DFT results

MgTiPd₄ in Cmmm
functional: r2SCAN+SOC
volume of the unit cell: 183.3 Å³
number of atoms in the cell: 12

AlGaN₂ in P3m1
functional: PET-MAD-S 1.6 (machine-learned potential)
volume of the unit cell: 43.62 Å³
number of formula units Z: 1
volume per atom: 10.90 Å³

HgMgSe₂ in P6₃mc
functional: PBEsol
volume of the unit cell (8 atoms): 220.6 Å³

WMo₂ in P3̄m1
functional: r2SCAN
volume of the unit cell: 47.39 Å³
number of formula units Z: 1

Hf₄ZrTiN₄ in P2/m
functional: r2SCAN+D3(BJ)-ATM
volume of the unit cell (10 atoms): 134.6 Å³
volume per atom: 13.46 Å³

In2GaTe2Se in P-3m1
functional: r2SCAN
volume of the unit cell: 161.1 Å³
number of formula units Z: 1

Na4Zr2Ge3O12 in R-3c
functional: r2SCAN
volume of the unit cell (hexagonal axes): 1744 Å³
number of formula units Z: 6

TiZrN₂ in P6̄m2
functional: PBE
volume of the unit cell: 43.82 Å³
number of formula units Z: 1

CuSiAsS in P3m1
functional: HSE06
volume of the unit cell: 77.36 Å³
number of formula units Z: 1
volume per atom: 19.34 Å³

Zn₃Hg₃S₄Se₂ in P1
functional: PBE
volume of the unit cell: 297.7 Å³
number of atoms in the cell: 12
volume per atom: 24.81 Å³

TlAl7P8S32 in P-4
functional: HSE06+D3
volume of the unit cell (Z = 1): 1031 Å³

RbLuTe₂ in R3̄m
functional: PBE
volume of the unit cell (hexagonal axes, Z = 3): 442.0 Å³